Simulation summary

* Hf₂ZrN₂ in #166, Cu at an interstitial site: r²SCAN E_bind (single Cu interstitial) -2.54 eV, relaxation volume Ω_rel of an interstitial copper atom 14.3 Å³, M_tot(host cell + one Cu atom) − M_tot(host cell) 0.00 μ_B